Calculated properties

tetragonal CaIr2Ti2 (I4/mmm), at a pressure of 2.5 GPa by DFT (r2SCAN) => volume 19.0 Å³/atom
orthorhombic CaPb2S4Sr (Imma) by MACE-MPA-0 (machine-learned potential) => volume 26.5 Å³/atom
rhombohedral MoW3 (R-3m) by PET-OMat-S (machine-learned potential) => volume 16.1 Å³/atom
tetragonal As3Be4Cs (P4/mmm), -3% uniaxial deformation along [001] by PBEsol+D3 => volume 17.6 Å³/atom
monoclinic Np2Rb2S6U (C2/m) by r²SCAN+rVV10 => volume 30.7 Å³/atom
trigonal SeTe7Zr4 (P3m1) by rVV10 => volume 30.8 Å³/atom
tetragonal B2Mn2Y (I4/mmm) by DFT (r2SCAN) => volume 12.4 Å³/atom
cubic HfIr7 (Fm-3m) by DFT (r2SCAN) => volume 14.7 Å³/atom
monoclinic MnO32Sr16V7 (C2/m) by r²SCAN+U => volume 13.2 Å³/atom
CaYCo4Ge4 (P4/mmm) by DFT (r2SCAN) => volume 15.9 Å³/atom
KMgBr2Cl (P21/m) by r²SCAN+rVV10 => volume 28.1 Å³/atom
Sn3Si3C4Ge2 (Cm) by DFT (r2SCAN) => volume 16.5 Å³/atom
cubic Cu4PtTi (F-43m) by HSE12 => volume 12.8 Å³/atom
monoclinic Cu2MgSe3SiTe (Cm) by r²SCAN+rVV10 => volume 23.0 Å³/atom
CsRbK2MgAs2 (R3m) by MACE-MPA-0 (machine-learned potential) => volume 44.2 Å³/atom
orthorhombic Ce2Ni3Si5 (Ibam) by DFT (r2SCAN) => volume 15.6 Å³/atom
orthorhombic Nb14PtRu (Cmmm) by DFT (r2SCAN) => volume 17.5 Å³/atom
monoclinic Au5Ba2S6Y (C2/m) by DFT (r2SCAN) => volume 23.6 Å³/atom
rhombohedral BeMgS3Zn (R3m) by r²SCAN+rVV10 => volume 18.7 Å³/atom
BiSb3Se4Te2 (Pm) by vdW-DF3-opt1 => volume 28.8 Å³/atom
trigonal C2CrN2Nb3 (P3m1) by MACE-MPA-0 (machine-learned potential) => volume 10.6 Å³/atom
cubic Fe4MgY (F-43m) by DFT (r2SCAN) => volume 15.7 Å³/atom
orthorhombic B5BeTi3 (Cmcm) by DFT (r2SCAN) => volume 9.1 Å³/atom
rhombohedral Ir3O8Rb2 (R-3m) by DFT (r2SCAN) => volume 16.2 Å³/atom